DFT results

[hybrid DFT (HSE06)] TlCoCrSe3 [P21/m]: calculated bandgap = 0.88 eV
[hybrid DFT (HSE06)] NdCeGeCl2 [P3m1, #156] (remark: 4f levels left out): calculated bandgap = 0.57 eV
[hybrid DFT (HSE06)] RuRh4Pt4, (100) film, about 8 Å thick (on the ordered crystal's own axes): calculated bandgap = 0.00 eV
[hybrid DFT (HSE06)] MgNb2Rh3 [P4/mmm]: calculated bandgap = 0.00 eV